{"formula": "MgMnI4", "sg": "C2/m", "xc": "r²SCAN+U+rVV10 shifted to the HSE06 gap", "onset of direct absorption at 1 per μm [eV]": 4.13, "calculated onset above band gap [eV]": 0.51, "onset of direct absorption at 10 per μm [eV]": 4.68, "direct absorption at 589 nm [per μm]": 0.00, "efficiency of an ideal solar cell 0.5 μm thick by direct absorption [%]": 0.0}
{"formula": "Ta(110) [Im-3m]/TmMg(110) [Pm-3m] stack", "xc": "r²SCAN+rVV10", "work of separation [J/m²]": 3.14, "shortest distance across [Å]": 3.00, "contact potential [eV]": 1.16}
{"formula": "USn", "sg": "Pm-3m", "xc": "GGA-PBEsol", "density [g/cm³]": 11.88, "mean distance to the nearest neighbour [Å]": 3.187, "lattice constant a [Å]": 3.680, "shortest distance from Sn to another atom [Å]": 3.187}
{"formula": "Ni9BiSb2O3", "sg": "P-3m1", "case": "+3.6% shear, axes [0001] and [1-100]", "xc": "BEEF-vdW", "density of states within about 0.4 eV of the Fermi level [states/eV per atom]": 0.732}
{"formula": "CsCePo2", "sg": "R-3m", "xc": "r²SCAN+rVV10", "electron density of states mass [m_e]": 22, "effective density of conduction states at 300 K [per cm³]": 2.5e+21, "distance to the next conduction band of its spin [eV]": 0.00, "hole density of states mass [m_e]": 26, "effective density of valence states at 300 K [per cm³]": 3.4e+21, "distance to the next valence band of its spin [eV]": 0.51}
{"formula": "Sr4Pd2Cu", "sg": "Cm", "xc": "r²SCAN", "states at the Fermi level per eV per atom of its element (Sr 4d)": 0.42, "states at the Fermi level per eV per atom of its element (Pd 4d)": 0.066, "states at the Fermi level per eV per atom of its element (Cu 3d)": 0.032}
{"formula": "Sr2Ca2Sb2S", "sg": "I4/mmm", "xc": "PET-OMat-S (machine-learned potential)", "volume [Å³ per atom]": 33}
{"formula": "Sr2CrNpO6", "sg": "P-1", "xc": "r²SCAN+U", "volume [Å³ per atom]": 13}